Computed values

Formula, Symmetry, Case, Theory, Result
ordered In0.5Al0.5N, "I-42d, #122", absolute temperature 300 K, r2SCAN, cubic force at classical thermal amplitudes (% of harmonic) 14; percent of heat-carrying phonon scattering due to four-phonon processes 3; tunnelling contribution as a percentage of thermal conductivity 0.00
D019 Ti3In, "P63/mmc, #194", absolute temperature 600 K, r2SCAN, cubic force at classical thermal amplitudes (% of harmonic) 18; percent of heat-carrying phonon scattering due to four-phonon processes 9; tunnelling contribution as a percentage of thermal conductivity 5
MgMo2O5, Cmcm, at 600 K, r2SCAN+U, cubic force at classical thermal amplitudes (% of harmonic) 21; percent of heat-carrying phonon scattering due to four-phonon processes 24; tunnelling contribution as a percentage of thermal conductivity 20
Lu2WO6, "P2/c, #13", absolute temperature 300 K, r2SCAN, cubic force at classical thermal amplitudes (% of harmonic) 13; percent of heat-carrying phonon scattering due to four-phonon processes 4; tunnelling contribution as a percentage of thermal conductivity 10
BaAsS3, "P21/c, #14", absolute temperature 300 K, r2SCAN+rVV10, cubic force at classical thermal amplitudes (% of harmonic) 18; percent of heat-carrying phonon scattering due to four-phonon processes 9; tunnelling contribution as a percentage of thermal conductivity 9
Ga4SnSb2Te, "I-42m, #121", absolute temperature 600 K, r2SCAN+rVV10, cubic force at classical thermal amplitudes (% of harmonic) 25; percent of heat-carrying phonon scattering due to four-phonon processes 22; tunnelling contribution as a percentage of thermal conductivity 3
Ba6P3O, "Cmc21, #36", absolute temperature 300 K, r2SCAN+rVV10, cubic force at classical thermal amplitudes (% of harmonic) 23; percent of heat-carrying phonon scattering due to four-phonon processes 6; tunnelling contribution as a percentage of thermal conductivity 12
LaSe2, "P21/c, #14", absolute temperature 600 K, r2SCAN+rVV10, cubic force at classical thermal amplitudes (% of harmonic) 23; percent of heat-carrying phonon scattering due to four-phonon processes 12; tunnelling contribution as a percentage of thermal conductivity 16
MgFeCrO4, "Imma, #74", absolute temperature 300 K, r2SCAN+U, cubic force at classical thermal amplitudes (% of harmonic) 15; percent of heat-carrying phonon scattering due to four-phonon processes 3; tunnelling contribution as a percentage of thermal conductivity 1
K2CaSi2O5(CO3), "P6322, #182", absolute temperature 300 K, r2SCAN, cubic force at classical thermal amplitudes (% of harmonic) 14
Co3B7O13I, "R3c, #161", absolute temperature 300 K, r2SCAN+U, cubic force at classical thermal amplitudes (% of harmonic) 10; percent of heat-carrying phonon scattering due to four-phonon processes 6; tunnelling contribution as a percentage of thermal conductivity 10
MgHgCd2Se4, I-42m, at 300 K, r2SCAN+rVV10, cubic force at classical thermal amplitudes (% of harmonic) 25; percent of heat-carrying phonon scattering due to four-phonon processes 37; tunnelling contribution as a percentage of thermal conductivity 8
PtGeTe, P213, at 300 K, r2SCAN, cubic force at classical thermal amplitudes (% of harmonic) 14; percent of heat-carrying phonon scattering due to four-phonon processes 3; tunnelling contribution as a percentage of thermal conductivity 0.00
MgMnSbO6, "P-31c, #163", absolute temperature 300 K, r2SCAN+U, cubic force at classical thermal amplitudes (% of harmonic) 18; percent of heat-carrying phonon scattering due to four-phonon processes 3; tunnelling contribution as a percentage of thermal conductivity 6
Ca3In2P4, "Pnnm, #58", absolute temperature 600 K, r2SCAN, cubic force at classical thermal amplitudes (% of harmonic) 26; percent of heat-carrying phonon scattering due to four-phonon processes 23; tunnelling contribution as a percentage of thermal conductivity 25
Sr3Cr(BO3)3, "R-3, #148", absolute temperature 600 K, r2SCAN+U, cubic force at classical thermal amplitudes (% of harmonic) 19; percent of heat-carrying phonon scattering due to four-phonon processes 8; tunnelling contribution as a percentage of thermal conductivity 28
BaMnP2O7, "P21/c, #14", absolute temperature 300 K, r2SCAN+U, cubic force at classical thermal amplitudes (% of harmonic) 13; percent of heat-carrying phonon scattering due to four-phonon processes 20; tunnelling contribution as a percentage of thermal conductivity 26
K2Zr(IO3)6, R-3, at 600 K, r2SCAN, cubic force at classical thermal amplitudes (% of harmonic) 22; percent of heat-carrying phonon scattering due to four-phonon processes 19; tunnelling contribution as a percentage of thermal conductivity 57
CaAsP2, "P-1, #2", absolute temperature 300 K, r2SCAN, cubic force at classical thermal amplitudes (% of harmonic) 18; percent of heat-carrying phonon scattering due to four-phonon processes 6; tunnelling contribution as a percentage of thermal conductivity 2
Na3FeO3, "P21/c, #14", absolute temperature 300 K, r2SCAN+U, cubic force at classical thermal amplitudes (% of harmonic) 22; percent of heat-carrying phonon scattering due to four-phonon processes 11; tunnelling contribution as a percentage of thermal conductivity 22
spinel MgGa2O4, Fd-3m, at 300 K, r2SCAN, cubic force at classical thermal amplitudes (% of harmonic) 14; percent of heat-carrying phonon scattering due to four-phonon processes 3; tunnelling contribution as a percentage of thermal conductivity 4
MgFeF6, "P-1, #2", absolute temperature 300 K, r2SCAN+U, cubic force at classical thermal amplitudes (% of harmonic) 20; percent of heat-carrying phonon scattering due to four-phonon processes 13; tunnelling contribution as a percentage of thermal conductivity 11
NiU2O6, "P321, #150", absolute temperature 600 K, r2SCAN+U, cubic force at classical thermal amplitudes (% of harmonic) 20; percent of heat-carrying phonon scattering due to four-phonon processes 5; tunnelling contribution as a percentage of thermal conductivity 23
SrCaFe(PO4)2, P-1, at 300 K, r2SCAN+U, cubic force at classical thermal amplitudes (% of harmonic) 14; percent of heat-carrying phonon scattering due to four-phonon processes 10; tunnelling contribution as a percentage of thermal conductivity 19